First-principles data

| formula | symmetry | system | method | remark | result |
|---|---|---|---|---|---|
| β-Ga1.75Al0.25O3/β-In0.5Al0.5GaO3 heterojunction on β-Ga1.75Al0.25O3(010) | - | - | a dielectric-dependent hybrid + spin-orbit coupling | this method failed a lab check: barrier for holes | valence band lineup (β-Ga1.75Al0.25O3 measured from β-In0.5Al0.5GaO3) -0.227 eV |
| Cs$_2$NaTlCl$_4$ | P2/m | - | r2SCAN+rVV10 | - | average Bader charge of Cs 0.85 e; average Bader charge of Na 0.90 e; average Bader charge of Tl 0.71 e; average Bader charge of Cl -0.83 e |
| Zn$_2$TaN$_3$ | Cmc2$_1$ | - | PET-OMAD-S (machine-learned potential) | - | average volume per atom 12.5 Å³ per atom |
| CrNbTe$_4$ | P2/m | - | r2SCAN+rVV10 | - | net spin moment 0.00 μB/atom |
| D1a WNi$_4$ | - | - | DFT (r2SCAN) | - | elastic tensor component C$_{11}$ 369 GPa; elastic tensor component C$_{12}$ 193 GPa; elastic tensor component C$_{13}$ 223 GPa; elastic tensor component C$_{33}$ 348 GPa; elastic tensor component C$_{44}$ 155 GPa; elastic tensor component C$_{66}$ 123 GPa |
| Zr$_5$Sb$_3$As | P6$_3$/mcm | Sn dopant on a Sb site (SnSb), 1 in 12 | mBEEF | - | DOS within ~0.4 eV of E$_F$ 0.507 states/eV per atom |
| BaSn$_4$Bi$_2$ | C2/m | - | r2SCAN+rVV10 | - | R(450 nm) 69 %; R(550 nm) 69 %; R(633 nm) 71 %; R(650 nm) 71 % |
| CsLiPbCl$_4$ | P2$_1$/m | - | r2SCAN+rVV10 | - | m$_e$*[010] 0.96 m₀; m$_e$* (14° from [001]) 2.6 m₀; electron effective mass at 14° from the normal to the bc plane 3.0 m₀ |
| Zr$_5$Co$_4$Ni | P4/mmm | - | DFT (r2SCAN) | - | average Bader charge of Zr 1.35 e; average Bader charge of Co -1.34 e; average Bader charge of Ni -1.41 e |
| monoclinic Pt$_6$Si$_5$(001)/cubic NaBr(100) junction | - | - | r2SCAN+rVV10 | - | d$_{min}$ (film–substrate) 2.65 Å; potential step due to the interface dipole 1.34 eV |
| FeAuBr$_5$ | C2/c | - | r2SCAN+U+rVV10 | - | E$_{form}$ -0.35 eV per atom |
| Tb7CoI12 | R-3 | at 600 K | r2SCAN+rVV10 | - | lattice thermal conductivity 0.38 W/m·K; monoisotopic lattice thermal conductivity 0.38 W/m·K; lattice contribution to the thermal conductivity with 100 nm grains 0.32 W/m·K; thermal diffusivity α (lattice only) 0.33 mm²/s; C$_V$/V 1.13 MJ/(m³ K); anharmonic linewidth/frequency (heat-capacity-weighted, %) 4.9 |
| Be2HgZnSe4 | P3m1 | - | hybrid DFT (HSE06) | - | average volume per atom 21.4 Å³ per atom |
| Ba4SrTe5 | R-3m | - | r2SCAN+rVV10 shifted to the HSE06 gap | - | refractive index at 589 nm (E ⊥ c) 2.52; n$_c$(589 nm) 2.53 |
| Be4Si2O7(OH)2 | Cmc21 | - | r2SCAN0 | - | effective isotropic shear modulus μ 82.6 GPa; isotropic Young's modulus 184 GPa; isotropic Poisson's ratio 0.111; elastic stiffness c11 240 GPa; elastic stiffness c12 8.3 GPa; elastic stiffness c13 25.8 GPa |
| RhSeF | P3m1 | n-type conduction | HSE06 + spin-orbit coupling | - | S (600 K, doping 1e+18 cm⁻³) -595 uV/K; S (600 K, doping 1e+19 cm⁻³) -398 uV/K; S (600 K, doping 1e+20 cm⁻³) -218 uV/K; S (600 K, doping 1e+21 cm⁻³) -100 uV/K |